Y$_3$FeAl$_3$Si$_2$ in No. 189 / Meep, on r2SCAN / wire-grid extinction ratio at 365 nm: 35.2 dB / wire-grid transmittance at 365 nm: 66 %
MnCu$_4$In in No. 186 / Meep, on r2SCAN / wire-grid extinction ratio at 365 nm: 23.5 dB / wire-grid transmittance at 365 nm: 66 %
TcAl$_3$ in No. 71 / Meep, on r2SCAN+rVV10 / wire-grid extinction ratio at 365 nm: 50.0 dB / wire-grid transmittance at 365 nm: 60 %
Nd6IrO12 in R-3 / Meep, on r2SCAN with the gap of HSE06 / wire-grid extinction ratio at 365 nm: 10.3 dB / wire-grid transmittance at 365 nm: 71 %
AuCu3-type PuAl$_3$ / Meep, on r2SCAN / wire-grid extinction ratio at 365 nm: 31.8 dB / wire-grid transmittance at 365 nm: 66 %
TaPtGa in No. 63 / Meep, on r2SCAN / wire-grid extinction ratio at 365 nm: 31.8 dB / wire-grid transmittance at 365 nm: 65 %